DFT results

r2SCAN meta-GGA gives the (10$\bar{1}$1) facet of Al$_3$Fe$_8$ (No. 166) (3.4 Å film) a magnetic moment of 2.0 μB per atom.
r2SCAN+rVV10 predicts that Nb3VTe6 (P6322) has a log moment slope with log volume of 1.28 and a hydrostatic bulk modulus of 65.1 GPa.
r2SCAN's bands fitted to HSE06's (with spin-orbit coupling) gives Ga$_2$SbSe$_4$ (No. 126) (temperature: 900, bands: hse06, carriers: holes, doping: 19) a band gap of the bands used, in HSE06 with spin-orbit coupling of 2.30 eV.
r2SCAN meta-GGA predicts that Cu7Ag (P4/mmm) has a resistivity rise at 300 K of 0.36 % per K, a resistivity at 77 K of 0.34 μΩ cm, a resistivity of 8nm wire along best of three axes at 300 K of 11 μΩ cm, a current weighted mean free path at 300 K of 35 nm, a Drude lifetime at 300 K of 30 fs and an electronic thermal conductivity by Wiedemann Franz at 300 K of 340 W/(m K).
DFT (PBEsol) gives HfZrTa2Ge2 (I4mm) (+1% uniaxial strain along [110]) (remark: without LO-TO splitting) a highest zone-center phonon of 242 cm⁻¹.
r2SCAN meta-GGA gives ScPt$_2$O$_6$ (No. 162) a bulk modulus of 185 GPa.
HSE06 hybrid DFT predicts that PdRb$_2$I$_2$Br$_4$ (No. 139) has an electronic permittivity of 7.47, a refractive index of 2.73, a birefringence of 1.614, a reflectance below the gap of 0.216 and an electronic polarisability of 49.0 Å³ per formula unit.
r2SCAN+U predicts that K2UTaO6 (Fm-3m) has an electron density of states mass of 8.6 m_e, an effective density of conduction states at 300 K of 6.3e+20 per cm³, a distance to the next conduction band of its spin of 0.00 eV, a hole density of states mass of 39 m_e, an effective density of valence states at 300 K of 6.2e+21 per cm³ and a distance to the next valence band of its spin of 0.89 eV.
DFT (PBEsol) gives VTaC$_2$ (No. 123) a density of states within about 0.4 eV of the Fermi level of 0.493 states/eV per atom, a highest zone-centre vibration of the computed cell of 701.9 cm⁻¹ and an energy of mixing from TaC and VC in the Fm-3m structure of 56.99 meV/atom.
r2SCAN meta-GGA gives a-W$_{0.62}$B$_{0.38}$ (remark: a learned potential made the glass; this method failed its lab check) a total thermal conductivity at 300 K of 4.89 W/(m K), an electronic thermal conductivity at 300 K of 4.34 W/(m K) and a vibrational thermal conductivity at 300 K of 0.55 W/(m K).
r2SCAN meta-GGA gives In$_3$AsSb$_2$ (No. 164) (P-3m1 order with 17% unlike pairs) a density of 6.933 g/cm³, a mean distance to the nearest neighbour of 2.943 Å, a lattice constant a of 4.166 Å and a lattice constant c of 21.12 Å.
DFT (PBEsol) predicts that Sr2ZrPbO6 (C2/m) has a formation energy of -2.6 eV per atom.
r2SCAN meta-GGA gives MnZrP (No. 62) an elongation of the equilibrium shape of 1.03, a flatness of the equilibrium shape of 1.02, a share of the equilibrium shape on its main form of face of 32 %, a mean surface energy of the equilibrium shape of 1.83 J/m², a formation energy of a 5 nm particle of -0.882 eV per atom and a sphericity of the equilibrium shape of 0.95.
r2SCAN+rVV10 predicts that the (111) facet of Pd (palladium) has a surface energy of 1.9 J/m². Experimentally, Pd (fcc, Fm-3m) has a mean surface energy of 2.1 J/m².
r2SCAN meta-GGA gives ZnAuZr$_2$ (No. 25) a volume of 19 Å³ per atom.
r2SCAN+rVV10 gives cubic FeCo(110) on a D03 Fe$_3$Al(110) substrate a work of separation of 5.47 J/m², a shortest distance across of 2.43 Å and a contact potential of 0.16 eV.